formula	space group	functional	result
SrSnP2O8	P-3	HISS+SOC	volume of the conventional unit cell (Z = 1) 154.6 Å³
Hf4P	Pm-3m	M06-SX	volume of the conventional unit cell 111.5 Å³; number of formula units Z 1